Calculated properties

compound, symmetry, theory, EFG tensor eigenvalue V_zz for Al [×10²¹ V/m²], Al quadrupolar asymmetry parameter η_Q, abs(C_Q) for Al [MHz], position of the highest-frequency peak in the aluminum NQR spectrum [MHz]
Mg3Ag4Al2, C2/m, r²SCAN, 1.60, 0.46, 5.66, 1.63